Experiment gives CaSnS3 (orthorhombic, Pnma) a band gap of 1.72 eV (film).
Task: estimate the HSE06 result for CaSnS$_3$ (No. 148).
Answer: calculated bandgap 2.66 eV

Q: What does r2SCAN give for ScZrRuFe (No. 216) (-2.25% biaxial strain in the (001) plane, other dimensions held)?
A: The calculated bandgap is 0.00 eV.

In experiments on BiCrO3 (C2/c), the band gap is 2.7 eV (approximate value).
Q: What does r2SCAN+U give for orthorhombic bismuth chromite?
A: The calculated bandgap is 2.42 eV.

Q: What does HSE06 give for yaroshevskite (Cu$_9$V$_4$O$_{18}$Cl$_2$)?
A: The calculated bandgap is 2.71 eV.

Q: What does HSE06 give for the (0 1 0) In$_3$GaN$_2$As$_2$ surface (No. 8) (7.7 Å film)?
A: The calculated bandgap is 1.35 eV.

Task: estimate the MN12-SX result for C$_4$H$_8$N$_2$O$_4$ (No. 12).
Answer: calculated bandgap 4.58 eV

Q: What does HSE06 give for TlAuH$_2$Cl$_8$ (No. 2)?
A: The calculated bandgap is 2.88 eV.

Task: estimate the HSE06 result for Ce$_5$ThP$_6$ (No. 12).
Answer: calculated bandgap 0.00 eV

Q: What does HSE06 give for C$_{12}$H$_{16}$O$_3$ (No. 2)?
A: The calculated bandgap is 3.77 eV.

Q: What does rev-vdW-DF2 give for As3Cl7 (P-1)?
A: The calculated bandgap is 1.83 eV.

Q: What does HSE06 give for Ba$_2$Ce$_3$Se$_8$ (No. 12)?
A: The calculated bandgap is 1.82 eV.

Q: What does r2SCANh give for Lu$_2$MoO$_6$ (No. 150)?
A: The calculated bandgap is 3.40 eV.

Task: estimate the HSE06 result for FeCo9Pt2 (P3m1) (remark: doubtful: the cell isn't fully relaxed).
Answer: calculated bandgap 0.00 eV

Q: What does PBE0 give for HfP2O7 (P-1)?
A: The calculated bandgap is 8.07 eV.

Task: estimate the SOGGA result for Lu$_6$Se$_5$ (No. 12).
Answer: calculated bandgap 0.00 eV

Task: estimate the BLYP result for ScRhH$_6$ (No. 166).
Answer: calculated bandgap 0.16 eV